Calculated properties

C8H8BrNOTe (space group C2/c)
functional: r2SCAN+rVV10
energy above the convex hull: 320 meV/atom
cohesive energy Ec: 4.65 eV atom⁻¹
ρ: 2.44 g/cc
formation energy per atom including spin-orbit coupling: -0.051 eV atom⁻¹

tin sulfide SnS2, isolated sheet, biaxial strain ε∥ = +2%
functional: SCAN
energy difference ΔE with respect to the unstrained lattice: 8.948 meV/atom
mean normal membrane stress (tension positive): 1.815 N/m

CaIr2Ge2 (space group I4/mmm), (103) surface, ending in Ir over Ge
functional: DFT (r2SCAN)
specific surface energy: 1.28 J/m^2

CaNiP2O7 (space group P-1), at a temperature of 600 K
functional: r2SCAN+U
Λ_median of heat-carrying phonons: 1.8 nm
median speed of heat-carrying phonons: 2.9 km/s
median relaxation time τ of the heat carriers: 0.65 ps

silver aluminum fluoride Ag2AlF5, film, in (010) orientation,, thickness ≈ 14 Å, indices referred to the ordered cell, Br substituted for the outermost F
functional: DFT-PBEsol
mean NN distance: 2.027 Å
thickness t measured between outermost atomic centres: 14.81 Å
distance from a substituted site to the nearest host atom in the film: 2.493 Å

BaCu2S2(100)/Mg2NF(100) interface
functional: r2SCAN+rVV10 with HSE06 band edges
valence band offset ΔEv (positive if lower in Mg2NF): 1.04 eV
conduction band offset ΔEc (positive if lower in Mg2NF): -0.60 eV

Ba-Sr-Ca compound Ba2Sr3Ca7 (space group P2/m)
functional: DFT (r2SCAN)
worst-axis resistivity scaling figure of merit ρ0 × λ: 87.7 ×10⁻¹⁶ Ω m²
transport spin polarization Pt: 3 %

SrCa2SbN (space group P4/mmm)
functional: DFT (r2SCAN)
square root of the per-axis mean-square displacement (MSD) of Sr at 298 K: 0.093 Å
square root of the per-axis mean-square displacement (MSD) of Ca at 298 K: 0.109 Å
square root of the per-axis mean-square displacement (MSD) of Sb at 298 K: 0.095 Å
square root of the per-axis mean-square displacement (MSD) of N at 298 K: 0.083 Å

CuAlOSe (space group P4/nmm)
functional: DFT (r2SCAN)
cell volume per atom: 13.6 Å3/atom

aluminum silicide Al4Si (space group I4/m), (110) slab, slab thickness = 13.2 Å
functional: DFT (r2SCAN)
E_vac − EF: 4.23 eV

Ti3Mo2Mn4Al3C6 (space group Cmcm)
functional: DFT (r2SCAN)
cell volume per atom: 11.2 Å3/atom

iron cobalt silicide Fe5CoSi2 (space group P-4m2)
functional: r2SCAN-L
average DOS within approximately ±0.4 eV of the Fermi level: 0.660 states/eV per atom
spin polarisation near the Fermi level: -3.58 %
highest spin moment of any atom: 2.572 μ_B